Calculated properties

HSE06 gives Fe₂O₇Pt₂ (Fd3̄m) a computed band gap Eg of 2.68 eV.
HSE06 predicts that AgAlO₂ (P6₃/mmc) (shear strain of +3.38% between the [112̄0] and [0001] directions) has a computed band gap Eg of 2.88 eV. Measurements on unstrained AgAlO2 (orthorhombic β, Pna21) find a band gap of 2.95 eV.
PBEsol+DMFT predicts that Co₅Mo₂Rh (Amm2) (biaxially strained by +1% in the (010) plane) has a computed band gap Eg of 0.00 eV.
HSE06 predicts that C₁₂H₁₀F₃N₃O (P1̄) has a computed band gap Eg of 4.73 eV.
HSE06 gives AuCaSbSr (F4̄3m) a computed band gap Eg of 0.72 eV.
rSCAN predicts that BTa₂ (I4/mcm) (biaxially strained by +3% in the (001) plane) has a computed band gap Eg of 0.00 eV. Experimentally, unstrained BTa2 (C16 (Al2Cu type), I4/mcm) has a band gap of 0 eV (a metal, no gap).
HSE06 predicts that N₂SeZr₂ (P6₃/mmc) has a computed band gap Eg of 1.14 eV.
HSE06 gives Cs₃O₁₆P₃Re₄ (P4̄3m) a computed band gap Eg of 1.45 eV.
PBEsol predicts that AgCo₈ (I4/mmm) has a computed band gap Eg of 0.00 eV.
HSE06 predicts that Al₂Se₃ (P2₁/c) has a computed band gap Eg of 3.47 eV. As measured, Al2Se3 (defect wurtzite, P63mc) has a band gap of 3.1 eV (300 K).
HSE06 gives C₂Ge₆PbSi₇ (Imm2) a computed band gap Eg of 0.00 eV.
HSE06 predicts that β-MoGe2 (I4/mmm) (+4.5% shear strain between [001] and [100]) has a computed band gap Eg of 0.00 eV. Experiment gives unstrained MoGe2 (phase not stated) a band gap of 0 eV (metallic, no gap).
HSE06 predicts that AlAuFe₂ (P4mm) has a computed band gap Eg of 0.00 eV.
r2SCAN+rVV10 gives ClGaHgTe (P3m1) a computed band gap Eg of 1.94 eV.
HSE06+D3(BJ) gives Mo₃S₇SnTe (P3m1) (+0.5% axial strain in the [11̄00] direction) a computed band gap Eg of 0.00 eV.
HSE06 gives Na₂O₇P₂Pd (C2/c) a computed band gap Eg of 3.70 eV.
HSE12 predicts that MoSi2-type AlCr₂ has a computed band gap Eg of 0.00 eV.
DD-RSH-CAM gives AgLaOSe (P4/nmm) a computed band gap Eg of 2.62 eV.
BEEF-vdW gives In₂Te (Cmcm) a computed band gap Eg of 0.00 eV.
GW (G0W0 from r2SCAN) gives magnesite (CMgO₃) a computed band gap Eg of 9.14 eV.
PBEsol predicts that K3InP2 (Ibam) has a computed band gap Eg of 0.83 eV.
r2SCAN+U gives V3As2O9 (P21) a computed band gap Eg of 1.93 eV.
r²SCAN predicts that CoPdCu (Imm2) has a computed band gap Eg of 0.00 eV.
HSE06 predicts that ordered ScMnSi₀.₅Ge₀.₅ (Pmn2₁) (remark: not the ground state) has a computed band gap Eg of 0.00 eV.
SCAN predicts that ordered ScP₀.₅As₀.₅ (P6₃/mmc) has a computed band gap Eg of 0.00 eV.
HSE06 predicts that ThMn12-type Fe₁₂La has a computed band gap Eg of 0.00 eV.
HSE06 predicts that AuNiPb₂ (P3̄m1) has a computed band gap Eg of 0.00 eV.
r²SCAN predicts that ordered InGa₀.₅Al₀.₅NP (Amm2) has a computed band gap Eg of 0.00 eV.
HSE06 predicts that Mg2HfTe4 (P4122) has a computed band gap Eg of 1.05 eV.
r²SCAN gives AlN₅Ni₂Zr₂ (P1̄) a computed band gap Eg of 1.46 eV.
PBEsol predicts that Au₂CrO₂ (P3̄m1) (biaxially strained by -1% in the (0001) plane) has a computed band gap Eg of 0.00 eV.
HSE06 gives NiPd2Pt3 (C2/c) a computed band gap Eg of 0.00 eV.